DFT results

* Y2Sb2O (C2/m, monoclinic): r2SCAN+rVV10 energy of formation -2.0 eV/atom
* BaCuSi2P3 (P21/m): HSE06 with spin–orbit coupling undoped Seebeck coefficient (best conducting, 600 K) -270 μV/K, undoped Seebeck coefficient (best conducting, 900 K) -187 μV/K, undoped Seebeck coefficient (second, 600 K) -125 μV/K, undoped Seebeck coefficient (second, 900 K) -88 μV/K, undoped Seebeck coefficient (third, 900 K) -184 μV/K
* Sc3Ni13B2 (P6/mmm, hexagonal): DFT (r2SCAN) density 7.19 g/cm³, energy above competing phases 27 meV/atom, cohesive energy 5.10 eV/atom, states at Fermi level 0.50 per eV per atom
* Rb2ZrSiO5 (Pnma, orthorhombic): DFT (r2SCAN) energy above hull 0.0 meV/atom, cohesive energy 5.84 eV/atom, density 4.71 g/cm³
* Fm-3m ScAs(100) on Pm-3m FeCo(110): r2SCAN+rVV10 work of separation 2.48 J/m², shortest distance across 2.39 Å, contact potential -0.687 eV
* Sr2Ni3 (Cmce, orthorhombic): DFT (r2SCAN) energy of formation 0.0 eV/atom
* W2ZnC (R-3m, rhombohedral): DFT (r2SCAN) elastic constant C13 165.0 GPa, elastic constant C33 359.3 GPa, elastic constant C44 68.17 GPa, Poisson's ratio (Hill average) 0.337, longitudinal speed of sound in a polycrystal 4.876 km/s, transverse speed of sound in a polycrystal 2.418 km/s
* BaMn2Si2O7 (C2/c, monoclinic): r2SCAN+U gap slope with pressure 9.9 meV/GPa, theoretical gap slope with log volume -0.65 eV, theoretical least direct gap slope with log volume -1.39 eV, log moment slope with log volume 0.04, hydrostatic bulk modulus 65.3 GPa
* ordered Sr0.5Ca0.5F2 (Cmc21, orthorhombic): r2SCAN+rVV10 (remark: without LO-TO splitting) top optical phonon 465 cm-1
* NdAgAs2 (Pnma): DFT (r2SCAN) elastic constant (C11) 117 GPa, elastic constant (C12) 53.3 GPa, elastic constant (C13) 49.5 GPa, elastic constant (C22) 154 GPa, elastic constant (C23) 58.5 GPa, elastic constant (C33) 142 GPa
* Zr3FeGa3Ge2 (P-62m, hexagonal): DFT (r2SCAN) net moment 0.0 μB/atom
* SiS2 (C2/c, monoclinic): r2SCAN+rVV10 hole mass in the lightest direction 1.44 mₑ, hole mass in the heaviest direction 2.69 mₑ, distance from the holes' edge to the other spin's 0.00 eV, holes' distance to the next band at their edge 0.35 eV
* β-Ga2O3/β-AlGaO3 grown on β-Al0.5In0.25Ga1.25O3(010): a dielectric-dependent hybrid with spin–orbit coupling electron barrier from the first layer into the second 1.04 eV, theoretical first layer's gap 4.99 eV, theoretical second layer's gap 6.06 eV
* Sr3In3Al2 (Cmcm, orthorhombic): DFT (r2SCAN) plasma frequency 2.57 eV, rms Fermi velocity 5.16 ×10⁵ m/s, resistivity times mean free path 39.5 ×10⁻¹⁶ Ω m², lowest plasma frequency 1.72 eV, highest plasma frequency 3.49 eV, resistivity times mean free path along best axis 21.9 ×10⁻¹⁶ Ω m²
* MgIn2Te4 (P-42m, tetragonal): r2SCAN with spin–orbit coupling r2SCAN gap with the coupling 1.05 eV
* C24H20FeN10O2 (P-1, triclinic): r2SCAN+rVV10 mean electron mass 11.00 m_e